Calculated properties

According to GGA-PBE, PbFCl-type LaOCl has a unit cell volume (6 atoms) of 119.5 Å³ and a volume per atom of 19.91 Å³.
At the PBE+U level, WNiPb2O6 (space group #225) shows a unit cell volume of 522.8 Å³, a number of atoms in the cell of 40 and a volume per atom of 13.07 Å³.
At the GGA-PBEsol level, Sn2Si2SbPAs2 (space group C2) shows a unit cell volume of 381.0 Å³ and a number of atoms in the cell of 16.
According to SCAN, TbB2 (space group P6/mmm) has a unit cell volume of 36.33 Å³ and a number of atoms in the cell of 3.
At the r2SCAN+rVV10 level, Bi3LuSr3 (space group #198) shows a unit cell volume (28 atoms) of 957.3 Å³.
According to optB88-vdW, Ge2Bi2Te5 (space group #8) has a unit cell volume (18 atoms) of 625.6 Å³.
According to r²SCAN, zinc-blende CrN has a unit cell volume of 84.64 Å³ and a number of formula units Z of 4.
According to rev-vdW-DF2, VTaSSe3 (space group #156) has a unit cell volume of 120.7 Å³, a number of atoms in the cell of 6 and a volume per atom of 20.11 Å³.
According to r²SCAN, Ti6NbZn (space group P4/mmm) has a unit cell volume of 135.8 Å³, a number of formula units Z of 1 and a volume per atom of 16.98 Å³.
According to r2SCAN+rVV10, Ba2Ir9Al9 (space group P4/nmm) has a unit cell volume of 672.0 Å³ and a number of formula units Z of 2.
At the DFT-LDA level, theta-Al2O3 shows a unit cell volume (20 atoms) of 185.3 Å³.
According to PW91, ZrPdSi2 (space group Pmc21) has a unit cell volume of 133.1 Å³, a number of atoms in the cell of 8 and a volume per atom of 16.64 Å³.
At the PET-OMat-S (machine-learned potential) level, Pd6PtCr (space group #123) shows a unit cell volume (8 atoms) of 120.4 Å³.
According to r²SCAN, NbAs (space group #109) has a unit cell volume (8 atoms) of 140.6 Å³ and a volume per atom of 17.57 Å³.
At the PET-OMat-S (machine-learned potential) level, NiMnVTi (space group #99) shows a unit cell volume of 50.73 Å³ and a number of formula units Z of 1.
According to GFN1-xTB (tight binding), Bi4Se3 (space group #166) has a unit cell volume (hexagonal axes) of 1164 Å³ and a number of atoms in the cell of 42.